Calculated properties

Compound  Symmetry  System  Functional  Remark  Result
SrRh3Si7  R-3c, No. 167  -  r²SCAN  -  interband ε2 (3 eV) 20; interband ε2 (5 eV) 15
Hf2N2S  P-3m1, No. 164  -  r²SCAN  -  elastic constant (C11) 308 GPa; elastic constant (C12) 151 GPa; elastic constant (C13) 101 GPa; elastic constant (C33) 284 GPa; elastic constant (C44) 100 GPa; elastic constant (C14) 26.1 GPa
orthorhombic La2CoO4  Cmce  -  r2SCAN+U  -  net magnetic moment 0.00 μB/atom
Ce2PuO4Se  P4/mmm  -  r2SCAN+U  -  net magnetic moment 0.00 μB/atom
Mg2PdAu5  Pbam, No. 55  -  r²SCAN  -  states at Fermi level with spin-orbit coupling 0.34 per eV per atom
La4GeS3  I4/mmm, No. 139  -  r2SCAN with the coupling to phonons  -  Sommerfeld coefficient γ in r2SCAN, with any correction for spin-orbit coupling 9.34 mJ/(mol K²)
CsCrSb2S7  C2, No. 5  -  OFR2  -  hole mass (harmonic mean over directions) 3.898 m_e; largest spin moment on one atom 2.874 μB
Pb2SbI  R-3m  -  PBEsol  -  shear modulus (Hill average) 18.17 GPa; Young's modulus (Hill average) 46.65 GPa; elastic constant C11 62.23 GPa; elastic constant C12 21.71 GPa; elastic constant C13 27.17 GPa; elastic constant C33 47.69 GPa
BaIn8  I4/mmm, No. 139  -  r²SCAN  -  permittivity at 633 nm (ε1) -29; permittivity at 633 nm (ε2) 28
Sb2Te2S  R-3m  -  r2SCAN+rVV10  -  exfoliation energy 19.2 meV/Å²; depth of a free layer's highest filled level below the vacuum's 5.137 eV; net moment of a free layer 0 μB per nm²; calculated excess of a free layer's least direct gap over its band gap 0.20 eV; calculated excess of a free layer's band gap over the crystal's 0.65 eV
Zr4TcZn3  P4/mmm, No. 123  -  r²SCAN  -  volume 18.3 Å³/atom
K2Ag2Te3  Cmcm, No. 63  -  r2SCAN+rVV10  -  reflectance (450 nm) 24 %; reflectance (550 nm) 25 %; reflectance (633 nm) 23 %; reflectance (650 nm) 23 %
ordered Ba0.5Sr0.5AgSeF  P4mm, No. 99  -  r²SCAN  -  rms displacement along one axis at 298 K (Ag) 0.148 Å; rms displacement along one axis at 298 K (Ba) 0.096 Å; rms displacement along one axis at 298 K (Sr) 0.102 Å; rms displacement along one axis at 298 K (Se) 0.105 Å; rms displacement along one axis at 298 K (F) 0.110 Å
Na3YF7  Cm, No. 8  -  r²SCAN  -  magnetisation 0.078 T; spin polarisation at Fermi level -100 %
LiAs3O8  C2/m, No. 12  -  HSE06+BSE  -  binding energy of the lowest direct exciton 0.656 eV; energy of the lowest bright exciton 2.528 eV
P63/mmc Ru2B3(10-10) on P42/mnm MgF2(110)  -  -  r2SCAN+rVV10  this method failed a lab check: work of separation  work of separation 0.68 J/m²
I-42d AgAlS2(110) on I-42d ZnGeP2(110), fit 2  -  -  r2SCAN+rVV10  -  work of separation 0.90 J/m²; shortest distance across 2.11 Å; interface dipole 0.05 eV
defect chalcopyrite CdAl2Te4  -  -  r2SCAN and r2SCAN+rVV10  signs depend on the cell's orientation  Pockels coefficient (r41) -3.99 pm/V; Pockels coefficient (r63) -3.40 pm/V; Pockels coefficient (r51) 0.71 pm/V; Pockels coefficient (r13) 0.66 pm/V
K4Y3USe8  R-3m  -  r2SCAN+rVV10  -  electrons per atom (filled shells, Se 4p) 4.9; band centre from the valence band top (filled shells, Se 4p) -3.51 eV
Mg15In  P-6m2, No. 187  -  r²SCAN  -  field gradient Vzz (In) 0.77 ×10²¹ V/m²; field gradient's asymmetry (In) 0.00; quadrupole coupling size (In) 14.4 MHz; highest NQR line (In) 2.40 MHz
HgSn4Br8  C2/m, No. 12  -  r2SCAN+rVV10  -  mean Bader basin volume (Hg) 50.7 Å³; mean Bader basin volume (Sn) 26.0 Å³; mean Bader basin volume (Br) 35.5 Å³
CaMg5Sb4  P-3m1, No. 164  -  PBEsol  -  elastic constant C33 74.54 GPa; elastic constant C44 20.34 GPa; Poisson's ratio (Hill average) 0.287; longitudinal speed of sound in a polycrystal 4.263 km/s; transverse speed of sound in a polycrystal 2.328 km/s; elastic Debye temperature 258.1 K
Bi2PdAuO6  P2_1/c, No. 14  -  r²SCAN  -  calculated least direct gap 0.45 eV; calculated band gap with spin-orbit coupling 0.36 eV
C8H32B6CrO2  P2_1/c, No. 14  at 1.5 GPa  r²SCAN  not the ground state; doubtful: the cells may be in different spin or electronic states, so their differences needn't come from the stated change  largest spin moment on one atom 1.960 μB
MnCoGe  Pnma  -  r²SCAN  -  volume 13.0 Å³/atom
LiAcPb2Se4  I4/mmm, No. 139  -  r2SCAN+SOC  -  formation energy -1.26 eV/atom
K2Tl2SnBr6  C2/m  -  r2SCAN+rVV10  -  mean Bader basin volume (K) 21.7 Å³; mean Bader basin volume (Tl) 33.3 Å³; mean Bader basin volume (Sn) 23.7 Å³; mean Bader basin volume (Br) 42.1 Å³
film of Na(110) on X1 oxyorthosilicate-type La2SiO5(−101)  -  -  r2SCAN+rVV10 with HSE06 band edges  -  electron barrier 1.52 eV
MgCo2(PO4)2  P2_1/c, No. 14  at 300 K  r2SCAN+U  -  frequency below which heat is carried (50%) 68 cm-1; frequency below which heat is carried (90%) 167 cm-1
ordered Ti2Ga0.5In0.5  P-6m2, No. 187  -  PBEsol  -  lowest optical phonon at the zone centre (negative if imaginary) 68.03 cm⁻¹
Ge0.65625Si0.34375/Si interface on a (110) Si substrate  -  -  HSE06 + SOC  -  electron barrier from the first layer into the second -0.130 eV; hole barrier from the first layer into the second 0.712 eV; calculated first layer's gap 0.541 eV; calculated second layer's gap 1.12 eV
gallium(II) sulfide  P-6m2, No. 187  vacant gallium site (VGa), site 2h at 1/3 2/3 0.42, in the growth that favours it most  r2SCAN+rVV10 with HSE06 band edges  further charges may be stable  formation energy with Fermi level in mid gap 1.90 eV